Computed values

When a random mixed crystal of MnPd$_{0.75}$Ir$_{0.25}$ in P4/mmm is calculated with r2SCAN meta-GGA, the mean nearest neighbour distances (Mn–Ir) is 2.68 Å, the mean nearest neighbour distances (Mn–Pd) is 2.70 Å, the mean nearest neighbour distances (Ir–Ir) is 2.80 Å, the mean nearest neighbour distances (Ir–Pd) is 2.84 Å and the mean nearest neighbour distances (Pd–Pd) is 2.83 Å.
When a (10$\bar{1}$0)-oriented surface of NbHf$_4$N$_5$ in P$\bar{6}$m2 is calculated with r2SCAN meta-GGA, the surface energy is 2.07 J/m².
When layered hexagonal MoMgN$_2$ (+4.5% shear strain between [11-20] and [0001]) is calculated with HSE06 hybrid DFT, the onset of strong absorption (10 per μm) is 2.631 eV, the reflectance at 589 nm is 30.64 %, the refractive index at 589 nm is 3.480, the extinction coefficient at 589 nm is 0.001, the refractive index at 193 nm is 3.179 and the extinction coefficient at 193 nm is 1.499.
We ran DFT (PBEsol) on ordered Sc$_{0.5}$Ga$_{0.5}$N in Pmc2$_1$ and found that its electron effective mass is 0.31 electron masses.
We ran r2SCAN meta-GGA on Zn$_3$PuP$_3$ in Cmcm and found that its mean Bader basin volume (Pu) is 20.2 Å³, its mean Bader basin volume (Zn) is 14.4 Å³ and its mean Bader basin volume (P) is 24.4 Å³.
We ran r2SCAN meta-GGA on Ga$_2$Au$_2$ZrLa in P$\bar{6}$m2 and found that its resistivity times mean free path along worst axis is 22.7 ×10⁻¹⁶ Ω m² and its spin polarisation of current is 7 %.
We ran r2SCAN+SOC on holes in glaserite-type V$_2$ErK$_3$O$_8$ in P$\bar{3}$m1 and found that its Seebeck coefficient at 600 K (doping 1e+18 per cm³) is 821 μV/K, its Seebeck coefficient at 600 K (doping 1e+19 per cm³) is 622 μV/K, its Seebeck coefficient at 600 K (doping 1e+20 per cm³) is 424 μV/K and its Seebeck coefficient at 600 K (doping 1e+21 per cm³) is 226 μV/K.
We ran HSE06+BSE on NiRbO$_6$I in P312 (at 4.5 GPa) and found that its energy of the lowest bright exciton is 2.791 eV and its onset of strong absorption (10 per μm) is 2.641 eV.
We ran r2SCAN+SOC on TiHfCa$_2$O$_6$ in P2$_1$/c and found that its valence spin splitting is 0.00 meV, its valence spin splitting coefficient α is 0.00 eV Å, its conduction spin splitting is 0.00 meV and its conduction spin splitting coefficient α is 0.00 eV Å.
When MoNaKO$_2$F$_4$ in P4/nmm is calculated with r2SCAN shifted to the HSE06 gap, the onset of direct absorption at 1 per μm is 3.90 eV, the computed onset above band gap is 0.54 eV, the onset of direct absorption at 10 per μm is 5.55 eV, the direct absorption at 589 nm is 0.00 per μm and the efficiency of an ideal solar cell 0.5 μm thick by direct absorption is 0.2 %.
When Nb$_4$N$_5$ in contact with BP(110) is calculated with r2SCAN with HSE06 band edges (remark: this method failed its lab check), the electron barrier is 1.22 eV and the hole barrier is 0.73 eV.
When C6N3S2F4 in C2/c is calculated with r2SCAN+rVV10, the electrons per atom (filled shells, C 2p) is 2.0, the band centre from the valence band top (filled shells, C 2p) is -7.04 eV, the electrons per atom (filled shells, N 2p) is 3.3, the band centre from the valence band top (filled shells, N 2p) is -4.69 eV, the electrons per atom (filled shells, S 3p) is 3.5 and the band centre from the valence band top (filled shells, S 3p) is -4.72 eV.
When a H interstitial defect (H$_\text{i}$) in TiTlLi$_3$S$_4$ in P$\bar{4}$3m (in the growth that favours it most) is calculated with r2SCAN+rVV10 with HSE06 band edges, the formation energy with Fermi level in mid gap is 1.51 eV.
We ran r2SCAN meta-GGA on Ni$_6$La$_2$B in R$\bar{3}$m and found that its field gradient Vzz (La) is -6.55 ×10²¹ V/m², its field gradient's asymmetry (La) is 0.00, its quadrupole coupling size (La) is 32.6 MHz, its highest NQR line (La) is 6.99 MHz, its field gradient Vzz (Ni) is -3.92 ×10²¹ V/m² and its field gradient's asymmetry (Ni) is 0.86.
We ran r2SCAN meta-GGA on Ga$_2$Ni$_9$Ta in P4/mmm (remark: the magnetic order is undecided) and found that its largest atomic moment is 0.23 μB, its magnetisation is 0.07 T, its size of the spin polarisation at Fermi level is 74 % and its lead of parallel spins over the best other order is 0.0 meV per magnetic atom.
We ran r2SCAN+rVV10 on AlSrAs in Pnma and found that its elastic constant (C11) is 92.0 GPa, its elastic constant (C12) is 23.2 GPa, its elastic constant (C13) is 32.5 GPa, its elastic constant (C22) is 99.7 GPa, its elastic constant (C23) is 34.5 GPa and its elastic constant (C33) is 96.2 GPa.
We ran GW (G₀W₀@r2SCAN) on SnP$_2$O$_6$F$_2$ in P$\bar{3}$ and found that its computed least direct gap is 8.71 eV, its quasiparticle weight at valence top is 0.81, its quasiparticle weight at conduction bottom is 0.86, its computed band gap with spin-orbit coupling is 8.40 eV and its computed least direct gap with spin-orbit coupling is 8.71 eV.
When MgLa2P2 in P4/mbm is calculated with r2SCAN meta-GGA, the formation energy is -1.34 eV per atom.
When LaAg2Au2 in I4/mmm is calculated with r2SCAN meta-GGA, the mean Bader basin volume (La) is 22.2 Å³, the mean Bader basin volume (Ag) is 19.5 Å³ and the mean Bader basin volume (Au) is 24.8 Å³.
We ran r2SCAN+SOC on a Si substitutional on Ga (SiGa) in GaZn$_2$Ir$_4$Mg in P4/mmm (1 in 4) and found that its density of states within about 0.4 eV of the Fermi level is 0.493 states/eV per atom.
When the interface between crystalline WZrN$_2$ and a-ZrO$_2$ is calculated with r2SCAN meta-GGA (remark: a learned potential made the glass), the work function of the parted electrode is 3.784 eV and the unrelaxed work of separation is 1.775 J/m².
We ran r2SCAN+rVV10 on BiKTe$_2$ in R$\bar{3}$m and found that its hole mass (in the ab plane) is 0.92 m_e and its hole mass (along c) is 15 m_e.
When GaSnGe2 in I-42d is calculated with r2SCAN meta-GGA, the field gradient Vzz (Ga) is -0.68 ×10²¹ V/m², the field gradient's asymmetry (Ga) is 0.00, the quadrupole coupling size (Ga) is 2.82 MHz, the highest NQR line (Ga) is 1.41 MHz, the field gradient Vzz (Sn) is 0.76 ×10²¹ V/m² and the field gradient's asymmetry (Sn) is 0.00.
When LuNiH4 in Cmcm is calculated with r2SCAN meta-GGA, the plasma frequency is 4.09 eV, the rms Fermi velocity is 6.18 ×10⁵ m/s, the resistivity times mean free path is 18.6 ×10⁻¹⁶ Ω m², the lowest plasma frequency is 3.11 eV, the highest plasma frequency is 4.92 eV and the resistivity times mean free path along best axis is 14.0 ×10⁻¹⁶ Ω m².
When SrCr2VO6 in Cmc21 is calculated with r2SCAN+U, the bulk modulus is 112 GPa.
We ran r2SCAN with HSE06 band edges on Lu vacancy in Na2LuMoO4(PO4) in Ibca (remark: further charges may be stable) and found that its zero phonon line (electron capture at charge -2) is 2.68 eV, its relaxation energy (electron capture at charge -2) is 1.18 eV, its mean phonon energy (electron capture at charge -2) is 82 meV, its lower bound on the Huang Rhys factor (electron capture at charge -2) is 14.5, its classical barrier to nonradiative capture (electron capture at charge -2) is 0.47 eV and its emission peak if radiative (electron capture at charge -2) is 1.50 eV.
We ran HSE06+SOC on In$_2$Sr$_3$P$_4$ in Pnnm and found that its undoped Seebeck coefficient (900 K) is -308 μV/K.
When Lu2UO6 in P2/c (temperature: 900, bands: hse06, carriers: electrons, doping: 19) is calculated with strained cells' stresses (r2SCAN), the longitudinal modulus, as AMSET was given it is 265 GPa.
When Sr3Pt7Cu2 in R-3m is calculated with r2SCAN meta-GGA (remark: metallic, and in good metals electrons carry most of the heat), the bulk over shear modulus is 2.44, the longitudinal sound speed is 4.05 km/s, the transverse sound speed is 2.09 km/s, the mean sound speed is 2.34 km/s, the Debye temperature is 262 K and the minimum lattice thermal conductivity is 0.65 W/(m K).
We ran r2SCAN meta-GGA on AlPt$_5$Sc$_2$ in Pbam and found that its mean Bader charge (Sc) is 1.71 e, its mean Bader charge (Pt) is -1.10 e and its mean Bader charge (Al) is 2.07 e.
We ran r2SCAN meta-GGA on PN$_2$H (phosphorus nitride imide) in P2$_1$2$_1$2$_1$ and found that its elastic constant (C44) is 78.1 GPa, its elastic constant (C55) is 83.2 GPa and its elastic constant (C66) is 55.5 GPa.
When a (20$\bar{2}$1)-oriented surface of Ir$_2$NiO$_6$ in P321 is calculated with r2SCAN meta-GGA, the surface energy is 1.74 J/m².